Computed values

r2SCAN + SOC predicts that p-type carriers in Ag2Zn2TeO6 in C2/m (remark: The undoped crystal's own electrons and holes change the coefficient by 10 μV/K or more up to 10¹⁸ per cm³ at 900 K, and the second set's often at heavier doping and lower temperature too. Those values hang on the gap, and on giving electrons and holes the same relaxation time. r2SCAN usually makes a gap too narrow. HSE06 gives these bands a gap of 2.12 eV) has a Seebeck coefficient at 900 K (doping 1e+18 per cm³) of 622 μV/K, a Seebeck coefficient at 900 K (doping 1e+19 per cm³) of 544 μV/K, a Seebeck coefficient at 900 K (doping 1e+20 per cm³) of 348 μV/K and a Seebeck coefficient at 900 K (doping 1e+21 per cm³) of 155 μV/K.
r2SCAN + SOC gives electrons in BaC2S2O6F6 in C2/c a Seebeck coefficient at 900 K (doping 1e+18 per cm³) of -762 μV/K, a Seebeck coefficient at 900 K (doping 1e+19 per cm³) of -564 μV/K, a Seebeck coefficient at 900 K (doping 1e+20 per cm³) of -365 μV/K and a Seebeck coefficient at 900 K (doping 1e+21 per cm³) of -164 μV/K.
HSE06 + SOC gives electrons in TlBe2F5 in C2/c a Seebeck coefficient at 900 K (doping 1e+18 per cm³) of -609 μV/K, a Seebeck coefficient at 900 K (doping 1e+19 per cm³) of -411 μV/K and a Seebeck coefficient at 900 K (doping 1e+20 per cm³) of -218 μV/K.
r2SCAN + SOC predicts that p-type carriers in orthorhombic CsAgCl2 has a Seebeck coefficient at 900 K (doping 1e+18 per cm³) of 771 μV/K, a Seebeck coefficient at 900 K (doping 1e+19 per cm³) of 573 μV/K, a Seebeck coefficient at 900 K (doping 1e+20 per cm³) of 374 μV/K and a Seebeck coefficient at 900 K (doping 1e+21 per cm³) of 176 μV/K.
HSE06 + SOC gives conduction-band electrons in K3Sb2(NO3)2F7 in C2/m a Seebeck coefficient at 900 K (doping 1e+18 per cm³) of -736 μV/K, a Seebeck coefficient at 900 K (doping 1e+19 per cm³) of -538 μV/K, a Seebeck coefficient at 900 K (doping 1e+20 per cm³) of -338 μV/K and a Seebeck coefficient at 900 K (doping 1e+21 per cm³) of -127 μV/K.
HSE06 + SOC gives p-type carriers in Ca2V2O7 in P-1 (remark: The holes are so heavy that they may hop rather than move in bands, which the calculation assumes) a Seebeck coefficient at 900 K (doping 1e+18 per cm³) of 831 μV/K, a Seebeck coefficient at 900 K (doping 1e+19 per cm³) of 633 μV/K, a Seebeck coefficient at 900 K (doping 1e+20 per cm³) of 435 μV/K and a Seebeck coefficient at 900 K (doping 1e+21 per cm³) of 240 μV/K.
HSE06 + SOC gives electrons in Ca3Ga3SbSi2O14 in P321 a Seebeck coefficient at 900 K (doping 1e+18 per cm³) of -535 μV/K, a Seebeck coefficient at 900 K (doping 1e+19 per cm³) of -338 μV/K and a Seebeck coefficient at 900 K (doping 1e+20 per cm³) of -156 μV/K.
HSE06 + SOC predicts that conduction-band electrons in NaCuTe in P4/nmm has a Seebeck coefficient at 900 K (doping 1e+18 per cm³) of -404 μV/K, a Seebeck coefficient at 900 K (doping 1e+19 per cm³) of -220 μV/K and a Seebeck coefficient at 900 K (doping 1e+20 per cm³) of -121 μV/K.
r2SCAN + SOC gives p-type carriers in SrSiO3 in P-1 a Seebeck coefficient at 900 K (doping 1e+18 per cm³) of 748 μV/K, a Seebeck coefficient at 900 K (doping 1e+19 per cm³) of 550 μV/K, a Seebeck coefficient at 900 K (doping 1e+20 per cm³) of 351 μV/K and a Seebeck coefficient at 900 K (doping 1e+21 per cm³) of 146 μV/K.
r2SCAN + SOC predicts that electrons in half-Heusler HfPdSn in F-43m (remark: The undoped crystal's own electrons and holes change the coefficient by 10 μV/K or more up to 10¹⁹ per cm³ at 600 K and up to 10²⁰ at 900 K, and the second set's often at heavier doping and lower temperature too. Those values hang on the gap, and on giving electrons and holes the same relaxation time. HSE06 gives these bands a gap of 0.57 eV) has a Seebeck coefficient at 900 K (doping 1e+18 per cm³) of -46 μV/K, a Seebeck coefficient at 900 K (doping 1e+19 per cm³) of -154 μV/K, a Seebeck coefficient at 900 K (doping 1e+20 per cm³) of -276 μV/K and a Seebeck coefficient at 900 K (doping 1e+21 per cm³) of -120 μV/K.
r2SCAN + SOC predicts that electrons in Li3P7 in P212121 has a Seebeck coefficient at 900 K (doping 1e+18 per cm³) of -761 μV/K, a Seebeck coefficient at 900 K (doping 1e+19 per cm³) of -563 μV/K, a Seebeck coefficient at 900 K (doping 1e+20 per cm³) of -365 μV/K and a Seebeck coefficient at 900 K (doping 1e+21 per cm³) of -169 μV/K.
HSE06 + SOC predicts that p-type carriers in Ba2SnTe3 in C2/c has a Seebeck coefficient at 900 K (doping 1e+18 per cm³) of 765 μV/K, a Seebeck coefficient at 900 K (doping 1e+19 per cm³) of 567 μV/K, a Seebeck coefficient at 900 K (doping 1e+20 per cm³) of 368 μV/K and a Seebeck coefficient at 900 K (doping 1e+21 per cm³) of 166 μV/K.
HSE06 + SOC predicts that p-type carriers in Sb8Te9 in R-3m has a Seebeck coefficient at 900 K (doping 1e+20 per cm³) of 70 μV/K.
r2SCAN + SOC gives electrons in Ag4SiO4 in P42/n (remark: The undoped crystal's own electrons and holes change the coefficient by 10 μV/K or more up to 10¹⁸ per cm³ at 900 K, and the second set's often at heavier doping and lower temperature too. Those values hang on the gap, and on giving electrons and holes the same relaxation time. r2SCAN usually makes a gap too narrow. HSE06 gives these bands a gap of 1.84 eV) a Seebeck coefficient at 900 K (doping 1e+18 per cm³) of -504 μV/K, a Seebeck coefficient at 900 K (doping 1e+19 per cm³) of -418 μV/K, a Seebeck coefficient at 900 K (doping 1e+20 per cm³) of -228 μV/K and a Seebeck coefficient at 900 K (doping 1e+21 per cm³) of -75 μV/K.
HSE06 + SOC predicts that p-type carriers in KZn(CO3)F in P-6c2 has a Seebeck coefficient at 900 K (doping 1e+18 per cm³) of 867 μV/K, a Seebeck coefficient at 900 K (doping 1e+19 per cm³) of 669 μV/K, a Seebeck coefficient at 900 K (doping 1e+20 per cm³) of 470 μV/K and a Seebeck coefficient at 900 K (doping 1e+21 per cm³) of 272 μV/K.
r2SCAN + SOC gives p-type carriers in monoclinic RbH2PO4 in P21/m (remark: The holes are so heavy that they may hop rather than move in bands, which the calculation assumes) a Seebeck coefficient at 900 K (doping 1e+18 per cm³) of 804 μV/K, a Seebeck coefficient at 900 K (doping 1e+19 per cm³) of 605 μV/K, a Seebeck coefficient at 900 K (doping 1e+20 per cm³) of 407 μV/K and a Seebeck coefficient at 900 K (doping 1e+21 per cm³) of 208 μV/K.